Task: estimate the HSE result for Mg2In2SeS4 (P-3m1).
Answer: calculated band gap 1.34 eV

Q: What does r²SCAN give for tetragonal calcium titanate?
A: The formation energy is -3.44 eV/atom.
Measurements on CaTiO3 (Pnma) find a formation enthalpy of -1660.6 kJ/mol (298 K).

Q: What does r²SCAN give for tetragonal ZnCuNiNb (No. 99) (remark: metallic, and in good metals electrons carry most of the heat)?
A: The bulk over shear modulus is 2.74, the longitudinal sound speed is 5.32 km/s, the transverse sound speed is 2.63 km/s, the mean sound speed is 2.96 km/s, the Debye temperature is 372 K and the minimum lattice thermal conductivity is 1.1 W/(m K).

Task: estimate the r²SCAN result for orthorhombic In2RuY (No. 63).
Answer: reflectance (450 nm) 56 %, reflectance (550 nm) 49 %, reflectance (633 nm) 49 % and reflectance (650 nm) 49 %

Task: estimate the HSE result for tetragonal Al3Cu2Ru (No. 123).
Answer: density of states within about 0.2 eV of the Fermi level 0.140 states/eV per atom

Q: What does r²SCAN give for triclinic N2H7Zn4P3O12 (No. 2)?
A: The elastic constant (C24) is -0.7 GPa, the elastic constant (C25) is 3.5 GPa, the elastic constant (C26) is 1.9 GPa, the elastic constant (C34) is -6.5 GPa, the elastic constant (C35) is -1.6 GPa and the elastic constant (C36) is -1.7 GPa.

Task: estimate the r2SCAN + SOC result for p-type carriers in monoclinic InScS3 (No. 11).
Answer: Seebeck coefficient at 600 K (doping 1e+18 per cm³) 607 μV/K, Seebeck coefficient at 600 K (doping 1e+19 per cm³) 410 μV/K, Seebeck coefficient at 600 K (doping 1e+20 per cm³) 221 μV/K and Seebeck coefficient at 600 K (doping 1e+21 per cm³) 86 μV/K

Q: What does r2SCAN+rVV10 give for tetragonal InGaAs2(112) [zincblende (110)] covered by cubic ZnSe(110)?
A: The work of separation is 1.24 J/m², the shortest distance across is 2.42 Å and the interface dipole is 0.15 eV.

Task: estimate the r²SCAN result for a (110)-oriented cubic NbCa6O8 surface (No. 225) (a half-occupied layer of Ca termination above 2 O, from the bulk band edges).
Answer: surface electron affinity 2.64 eV

Q: What does r2SCAN+rVV10 give for orthorhombic Cu2NiSc3 (No. 65) (+1.5% biaxial strain in the (001) plane)?
A: The density of states within about 0.2 eV of the Fermi level is 0.644 states/eV per atom, the energy relative to the unstrained cell is 3.356 meV/atom and the mean in-plane stress, positive in tension is 2.201 GPa.

Q: What does r2SCAN+U give for triclinic Cu2NiTi3P6O24 (No. 1)?
A: The nearest neighbours (P–O) is 1.48 Å, the nearest neighbours (Ti–O) is 1.86 Å, the nearest neighbours (Ni–O) is 1.97 Å and the nearest neighbours (Cu–O) is 1.99 Å.

Q: What does CHGNet 0.3.0+D3(BJ) (machine-learned potential) give for rhombohedral Lu4Ba3O9 (No. 146) (+1.5% shear strain between [1-100] and [0001])?
A: The energy relative to the unstrained cell is 0.443 meV/atom and the shear stress is 0.583 GPa.

Q: What does PET-OMat-S+D3(BJ) (machine-learned potential) give for tetragonal Cu2BeGeS4 (No. 82) (-1% biaxial strain in the (001) plane)?
A: The energy relative to the unstrained cell is 1.244 meV/atom and the mean in-plane stress, positive in tension is -1.201 GPa.

Task: estimate the r²SCAN result for Rb2CaNpO6 (Fm-3m).
Answer: electrons per atom (filled shells, Rb 4p) 5.9, band centre from the Fermi level (filled shells, Rb 4p) -8.81 eV, electrons per atom (filled shells, Np 6d) 1.8, band centre from the Fermi level (filled shells, Np 6d) -3.06 eV, electrons per atom (filled shells, Np 5f) 3.6 and band centre from the Fermi level (filled shells, Np 5f) -2.13 eV

Task: estimate the r2SCAN+U result for ilmenite nickel titanate (No. 148).
Answer: rms displacement along one axis at 0 K (Ni) 0.039 Å, rms displacement along one axis at 0 K (Ti) 0.038 Å and rms displacement along one axis at 0 K (O) 0.052 Å

Task: estimate the r²SCAN result for orthorhombic Mo2WNb (No. 71).
Answer: colour CIELAB (L*) 81, colour CIELAB (a*) 1, colour CIELAB (b*) -1 and colour CIELAB (C*) 1

Task: estimate the r²SCAN result for orthorhombic Be8Ir16Si8H (No. 71) (no spin).
Answer: volume 11.6 Å³/atom

Q: What does r²SCAN give for Hg2GeSiP4 (I-4) (at 300 K)?
A: The lattice thermal conductivity is 2.5 W/(m K), the isotopically pure lattice thermal conductivity is 2.5 W/(m K), the lattice thermal conductivity in 100 nm grains is 1.4 W/(m K), the lattice thermal diffusivity is 1.5 mm²/s, the isochoric heat capacity is 1.67 MJ/(m³ K) and the heat capacity weighted anharmonic linewidth percent of frequency is 1.2.

Q: What does r2SCAN+rVV10 give for monoclinic Sr2GeAs2 (No. 14)?
A: The hole mass (at 13° from the normal to the ab plane) is 0.74 m_e, the hole mass (at 13° from a) is 1.4 m_e and the hole mass (along b) is 2.8 m_e.

Q: What does r²SCAN give for V6PdSi (Pm-3)?
A: The unscreened plasma energy of free electrons is 3.09 eV, the lowest plasmon is 17.74 eV, the plasmonic quality −ε1/ε2 at 633 nm is 0.43, the sunlight absorbed by an opaque piece is 33 %, the daylight through a 10 nm film is 16 % and the mean interband ε2 from 800 to 2500 nm is 64.

Q: What does r2SCAN+rVV10 with HSE06 band edges give for a S-on-Mo antisite (S_Mo) in trigonal molybdenum sulfide selenide (No. 164) (remark: further charges may be stable)?
A: The zero phonon line (hole capture at charge -1) is 0.68 eV, the relaxation energy (hole capture at charge -1) is 0.05 eV, the emission peak if radiative (hole capture at charge -1) is 0.63 eV and the emission width at 300 K (hole capture at charge -1) is 0.12 eV.

Task: estimate the r²SCAN result for orthorhombic Ir3Sc2Si5 (No. 72).
Answer: absorption of a small sphere in water (400 to 700 nm) 12 μm²/μm³ and absorption of a small sphere in water (700 to 1350 nm) 7.0 μm²/μm³

Task: estimate the r2SCAN+rVV10 result for monoclinic K3CmAs2S8 (No. 15).
Answer: volume 27.0 Å³/atom

Q: What does MS2 give for monoclinic AlCdAgTe3 (No. 8) (remark: doubtful)?
A: The hole mass (harmonic mean over directions) is 0.636 m_e.